First-principles data

When InGa2P2As (P3m1) is calculated with GFN1-xTB (tight binding), the V/N is 24 Å^3/atom. We ran r2SCAN on LuScAu2Ge2 (P3m1, #156) and found that its V/N is 19 Å^3/atom.